When Ba4LaO4N (I4) is calculated with r2SCAN, the net moment per formula unit is 0.00 μB.
When MgMnTe2 (P3m1, No. 156) is calculated with LDA+U (remark: not the ground state), the net moment per formula unit is 5.0 μB.
When CuGaCrO4 (C222_1, No. 20) is calculated with r²SCAN+U, the net moment per formula unit is 0.00 μB.
We ran HSE06 on Hf2RuTiO8 (Cmmm) (remark: another spin order may be lower) and found that its net moment per formula unit is 2.00 μB.
We ran r2SCAN on Mg3Ti2O7 (P-1, No. 2) and found that its net moment per formula unit is 0.00 μB.
We ran r2SCAN on NpNi2Si2 (I4/mmm, No. 139) and found that its net moment per formula unit is 0.00 μB.
We ran PBE on Pb2ZnReO6 (Fm-3m, No. 225) (remark: another spin order may be lower) and found that its net moment per formula unit is 0.62 μB.
We ran LAK on FeCo3S8 (R-3, No. 148) and found that its net moment per formula unit is 3.0 μB.